First-principles data

Task: estimate the r²SCAN+rVV10 result for KCrP₂SeS₆ (space group C2, no. 5).
Answer: distance to the next valence band of its spin 0.04 eV

Task: estimate the r²SCAN+U result for SrCaMnTiO6 (space group P21).
Answer: distance to the next valence band of its spin 0.00 eV